Am4OBr6 [P63mc]
functional: r2SCAN+rVV10
m_h* (ab plane): 26 m_e
hole effective mass along c: 13 m_e